Simulation summary

| Compound | Space group | System | Theory | Remark | Result |
|---|---|---|---|---|---|
| Mo3S4Te2 | P3m1, #156 | - | r2SCAN+rVV10 | - | Im ε_inter at ħω = 3 eV 13; Im ε_inter at ħω = 5 eV 12 |
| YClF2 | Cmcm | - | DFT-r2SCAN | - | principal EFG component Vzz at the Y site 8.15 ×10²¹ V/m²; η of the EFG at Y 0.07; principal EFG component Vzz at the Cl site -7.88 ×10²¹ V/m²; η of the EFG at Cl 0.80; magnitude of the Cl quadrupole coupling constant 15.6 MHz; Cl NQR frequency ν_NQR (highest line) 8.57 MHz |
| AuTaTi2 | P4/mmm, #123 | - | DFT-r2SCAN | - | DOS at EF 0.93 per eV per atom |
| Co3La2NiP4 | P-4m2, #115 | - | DFT-r2SCAN | - | magnetic moment per atom 0.00 μ_B/atom |
| Ag3AsS4 | Pmn21 | Ni on As's site | r2SCAN with HSE06 band edges | - | (1+/0) CTL above the VBM 0.49 eV; donor ionization energy (1+/0) 1.07 eV; acceptor ionization energy (0/1-) 0.93 eV; (0/1-) CTL below the CBM 0.64 eV; (1-/2-) CTL above the VBM 1.37 eV; (1-/2-) CTL below the CBM 0.20 eV |
| Mg3S2Se4Zn3 | Cm, #8 | - | DFT-r2SCAN | - | lowest q = 0 optical phonon frequency ν_opt (minus sign if imaginary) 54.03 cm-1 |
| zinc orthostannate | Cmmm, #65 | - | rSCAN | doubtful: it includes the strain energy of another functional's geometry | E_f -1.73 eV per atom |
| VRuNiPt | Pmmm | - | DFT-PBEsol | - | E_f -0.32 eV per atom |
| hexagonal close-packed titanium | - | under +4.5% shear between [0001] and [11-20] | DFT-HSE06 | - | mean magnitude of the group velocity on the Fermi surface 4.631 10⁵ m/s |
| triclinic CaGe2O5 | - | biaxially strained by +2% in the (100) plane | DFT-r2SCAN | without LO-TO splitting | top zone-centre optical mode 840 cm-1 |
| Mg2P2Sr | P-3m1, #164 | - | a thermal average over PBEsol's bands (fitted to HSE06's, with spin-orbit coupling) | - | hole conductivity effective mass (HSE06 bands) 0.801 m_e |
| K2Na3Pb | R-3m, #166 | - | DFT-r2SCAN | - | mean Bader basin volume V_Bader of K 30.2 Å3; mean Bader basin volume V_Bader of Na 23.2 Å3; mean Bader basin volume V_Bader of Pb 109.1 Å3 |
| Li4Ge3SiO10 | P1 | - | DFT-r2SCAN | - | stiffness coefficient c11 117 GPa; stiffness coefficient c12 24.6 GPa; stiffness coefficient c13 39.1 GPa; stiffness coefficient c22 76.5 GPa; stiffness coefficient c23 58.7 GPa; stiffness coefficient c33 151 GPa |
| Pd8PtSb2 | C2/m | - | DFT-r2SCAN | - | color coordinate L* 81; a* coordinate in CIELAB color space 2; CIELAB b* 2; C*ab 3 |
| paramontroseite vanadium dioxide | Pnma, #62 | under +1.8% shear between [001] and [100] | DFT-r2SCAN | - | lowest q = 0 optical phonon frequency ν_opt (minus sign if imaginary) 18.07 cm-1 |
| IrNi2Zn3 | P-3m1, #164 | - | DFT-r2SCAN | - | resistivity × MFP, worst axis 20.5 ×10⁻¹⁶ Ω m² |
| CuIrMg3Y3Zn | P-6, #174 | - | DFT-r2SCAN | - | intensity reflection coefficient at 450 nm 55 %; intensity reflection coefficient at 550 nm 59 %; intensity reflection coefficient at 633 nm 62 %; intensity reflection coefficient at 650 nm 62 % |
| BrI2Sc | Immm, #71 | - | r2SCAN+rVV10 | - | energy above the convex hull 60 meV per atom; crystal binding energy relative to isolated atoms 3.70 eV per atom; theoretical density 4.47 g cm⁻³; energy of formation including the spin-orbit interaction -1.536 eV per atom |
| Al4IrLaSi2 | P4/mmm, #123 | - | DFT-r2SCAN | - | magnitude of the Al quadrupole coupling constant 12.6 MHz; Al NQR frequency ν_NQR (highest line) 3.39 MHz; η of the EFG at Si 0.00 |
| AsCdNTh | R-3m, #166 | +1.5% [11-20] uniaxial strain | SevenNet-0+D3(BJ) (machine-learned potential) | - | V/N 20.5 Å^3/atom |
| C14H13N3O | P21, #4 | - | r2SCAN+rVV10 | - | principal EFG component Vzz at the O site 17.3 ×10²¹ V/m²; η of the EFG at O 0.67; magnitude of the O quadrupole coupling constant 10.7 MHz; O NQR frequency ν_NQR (highest line) 2.99 MHz |
| amorphous Ge41As25Se34 | - | - | r2SCAN+rVV10 | a learned potential made the glass; this method failed its lab check; its conductivities tend to be low | thermal conductivity (Allen-Feldman, 600 K) 0.209 W m-1 K-1 |
| CrCuPbS3 | Cmcm, #63 | - | DFT-HSE06 | - | calculated band gap 0.79 eV |
| CaRh2P2 | I4/mmm | - | DFT-r2SCAN | - | DOS at EF 0.63 per eV per atom |
| EuGeO6Sb | P312, #149 | - | DFT-r2SCAN | - | modulus of the Eu atomic spin moment with SO coupling 5.94 μ_B; net spin moment with SOC 5.98 μB per formula unit |
| C18H13BrN2O | P-1, #2 | - | r2SCAN+rVV10 | - | 2p orbital population per N atom (occupied states) 3.8; occupied N 2p band centre relative to the VBM -5.48 eV; 4p orbital population per Br atom (occupied states) 5.0; occupied Br 4p band centre relative to the VBM -3.05 eV |
| HgMgS3SeZn2 | Cm, #8 | - | r2SCANh+SOC | - | calculated band gap 2.34 eV |
| BaNb3S6 | P63/mcm, #193 | - | DFT-HSE06 | - | calculated band gap 0.00 eV |
| Ba3GeIn | Fmmm, #69 | - | DFT-r2SCAN | - | 5p orbital population per Ba atom (occupied states) 6.0; centroid of the occupied Ba 5p PDOS (EF = 0) -14.16 eV; 5s orbital population per In atom (occupied states) 1.5; centroid of the occupied In 5s PDOS (EF = 0) -5.01 eV; 5p orbital population per In atom (occupied states) 3.0; centroid of the occupied In 5p PDOS (EF = 0) -1.06 eV |
| CoHf2Pt9 | P4/mmm, #123 | - | r2SCAN + spin-orbit coupling | - | orbital magnetic moment of cobalt with spins along the b axis 0.067 μ_B |
| Al3Sc6InGa2N12 | P-1 | - | PET-OMat-S (machine-learned potential) | - | V/N 10.6 Å^3/atom |
| Ga2InN3Zr6 | C2/m, #12 | using the Zr6AlGa2N3 cell parameters | DFT-HSE06 | - | near-Fermi-level density of states (DOS, window half-width ≈ 0.4 eV) 0.315 states/eV per atom |